- zirconium orthogermanate (I4_1/amd): HSE volume of the unit cell 281.0 Å³, number of atoms in the cell 24
- CdZn2Se3 (P3m1): PET-OMAD-S (machine-learned potential) volume of the conventional unit cell 145.3 Å³, number of formula units Z 1, volume per atom 24.22 Å³
- Al2Co (I4/mmm): EAM (force field) volume of the conventional unit cell 91.21 Å³, number of atoms in the cell 6
- Al2In4NSb5 (Pm): GGA-PBEsol unit cell volume 347.0 Å³, number of atoms in the cell 12, volume per atom 28.91 Å³
- Ce3NaRb4O8 (R-3m): r2SCAN+U volume of the unit cell (hexagonal axes, 48 atoms) 869.8 Å³
- HfZr2GeO8 (R-3m): GGA-PBEsol unit-cell volume (hexagonal axes) 372.7 Å³, number of atoms in the cell 36
- carborundum (C2/m): GFN1-xTB (tight binding) unit cell volume (16 atoms) 184.9 Å³, volume per atom 11.56 Å³
- HgTe (F-43m): r²SCAN unit cell volume (Z = 4) 284.8 Å³
- Ti3La4O12 (R-3): r²SCAN unit cell volume (hexagonal axes) 702.8 Å³, number of formula units Z 3
- YGeS (I4/mmm): PET-OMat-S (machine-learned potential) unit cell volume (Z = 4) 253.3 Å³
- CuAg4 (C2/c): r²SCAN volume of the unit cell (Z = 4) 323.9 Å³
- Al3InB2N6 (P3m1): DFT-LDA cell volume V 114.3 Å³, number of formula units Z 1, volume per atom 9.526 Å³
- AgPd2Pr2 (P4/mbm): r²SCAN unit cell volume (10 atoms) 236.3 Å³, volume per atom 23.63 Å³
- ZnSr3Se4 (P-43m): r2SCAN+rVV10 cell volume 284.1 Å³, number of formula units Z 1, volume per atom 35.51 Å³
- NiAu8 (I4/mmm): HSE unit cell volume (18 atoms) 302.5 Å³
- BiCs3O3 (I-43m): HSE cell volume V 1679 Å³, number of atoms in the cell 56, volume per atom 29.98 Å³
- Sn2GaNb5 (I4/mcm): r²SCAN unit cell volume (32 atoms) 588.2 Å³
- LaKSiO4 (Pnma): r²SCAN unit cell volume 388.9 Å³, number of atoms in the cell 28
- SrLaAu2P2 (P-3m1): HSE12s cell volume 136.6 Å³, number of formula units Z 1, volume per atom 22.76 Å³
- half-Heusler CoVGe: r²SCAN unit cell volume (12 atoms) 163.6 Å³
- L12 SnPt3 (Pm-3m): PW91 volume of the conventional unit cell (4 atoms) 67.46 Å³, volume per atom 16.86 Å³
- LiAl2SbO6 (R3): r²SCAN unit cell volume (hexagonal axes, 30 atoms) 285.6 Å³
- SmOs4B4 (P42/n): r²SCAN unit cell volume 228.1 Å³, number of formula units Z 2
- silver gallium ditelluride (I-42d): HSE06+D3 volume of the conventional unit cell 467.5 Å³, number of atoms in the cell 16